Computed values

Within HSE12, Au9NiPt2 in C2/m is found to have a volume of the conventional unit cell (24 atoms) of 398.3 Å³.

Cl2F2InNa in P2/c was studied in r2SCAN, where its volume of the conventional unit cell (12 atoms) equals 231.6 Å³.